DFT results

According to r2SCAN+rVV10, TlBeCrTe₃ in No. 11 has a cell volume V (Z = 2) of 329.6 Å³. According to DFT (PBEsol), CuHg₂GaTe₄ in No. 121 has a cell volume V of 486.7 Å³ and a number of formula units Z of 2. According to DFT (PBEsol), HgMg₃S₃Te in No. 8 has a cell volume V of 406.6 Å³ and a number of formula units Z of 2. According to r2SCAN+rVV10, CsRbNi18In16Sb4 in R3m has a cell volume V (hexagonal axes) of 2273 Å³ and a number of formula units Z of 3. At the DFT (r2SCAN) level, Fe6AlSi in Fm-3m shows a cell volume V of 378.6 Å³ and a number of atoms in the cell of 32. At the WC level, K2In in P6/mmm shows a cell volume V of 117.1 Å³ and a number of formula units Z of 1. According to PBE+D3(BJ), 1T-Nb2CS2 in P-3m1 has a cell volume V (Z = 1) of 76.68 Å³. At the hybrid DFT (HSE06) level, ilmenite-type ZnGeO3 in R-3 shows a cell volume V (hexagonal axes) of 296.5 Å³, a number of atoms in the cell of 30 and a volume per atom of 9.883 Å³. According to DFT (PBE), Ti₂ZrN₃ in No. 10 has a cell volume V (12 atoms) of 127.1 Å³. According to hybrid DFT (HSE06), LaTaO₄ (lanthanum orthotantalate) in No. 15 has a cell volume V (24 atoms) of 330.2 Å³. At the DFT (r2SCAN) level, MnCoSi in No. 189 shows a cell volume V (9 atoms) of 106.3 Å³ and a volume per atom of 11.81 Å³. According to hybrid DFT (HSE06), La₂IrNi₂ in No. 71 has a cell volume V (Z = 2) of 196.1 Å³. At the DFT (PBEsol) level, BaCuGaSi₂ in No. 119 shows a cell volume V of 191.8 Å³ and a number of atoms in the cell of 10. At the HSEsol level, In₃Al₂As₂Sb₃ in No. 160 shows a cell volume V (hexagonal axes) of 874.9 Å³ and a number of atoms in the cell of 30. According to optB86b-vdW, B2 ScCu in No. 221 has a cell volume V (Z = 1) of 33.64 Å³ and a volume per atom of 16.82 Å³. At the r2SCAN+D3 level, MnBr2 in P-3m1 (remark: D3 may have made this false) shows a cell volume V (Z = 1) of 79.68 Å³. According to DFT (r2SCAN), LaMg8Ag4 in I4/mmm has a cell volume V (26 atoms) of 550.4 Å³. At the HSEsol level, D019 WCo₃ in No. 194 (remark: doubtful) shows a cell volume V (Z = 2) of 89.58 Å³. At the r2SCAN+rVV10 level, La(CO₃)(NO₃) in No. 187 shows a cell volume V of 104.5 Å³ and a number of formula units Z of 1. According to PET-OMAD-S (machine-learned potential), In₂PAs in No. 46 has a cell volume V of 856.9 Å³ and a number of atoms in the cell of 32. At the DFT (r2SCAN) level, Ca₂Au₃InGa₄ in No. 115 shows a cell volume V of 207.5 Å³, a number of atoms in the cell of 10 and a volume per atom of 20.75 Å³. According to DFT (r2SCAN), TaPd₂Pt₈ in No. 12 has a cell volume V of 337.9 Å³ and a number of formula units Z of 2. According to EAM (force field), CoPt2Ni in C2/m has a cell volume V (8 atoms) of 102.0 Å³. At the DFT (r2SCAN) level, Al₄P₃As in No. 160 shows a cell volume V (hexagonal axes) of 506.7 Å³ and a number of formula units Z of 3. At the MACE-MPA-0 (machine-learned potential) level, CoPt₃Ni₂Si₃ in No. 156 shows a cell volume V of 132.7 Å³, a number of formula units Z of 1 and a volume per atom of 14.75 Å³. At the DFT (r2SCAN) level, K₂SnTe₃ in No. 63 shows a cell volume V of 992.6 Å³ and a number of atoms in the cell of 24. At the DFT (r2SCAN) level, SrPt₅Si₃ in No. 63 shows a cell volume V of 627.1 Å³, a number of formula units Z of 4 and a volume per atom of 17.42 Å³. At the DFT (PBEsol) level, GeSi₂ in No. 164 shows a cell volume V of 125.9 Å³ and a number of atoms in the cell of 6. At the rigid-ion Morse (force field) level, ZrTiO₄ (zirconium titanate) in No. 65 shows a cell volume V of 139.4 Å³ and a number of atoms in the cell of 12. At the r2SCAN+rVV10 level, LiBaP in No. 194 shows a cell volume V of 152.2 Å³, a number of atoms in the cell of 6 and a volume per atom of 25.37 Å³. At the DFT-LDA level, Ba₂AgSbO₆ in No. 87 shows a cell volume V (Z = 2) of 278.7 Å³. At the DFT (r2SCAN) level, ThZr₂ in No. 191 shows a cell volume V (Z = 1) of 80.85 Å³.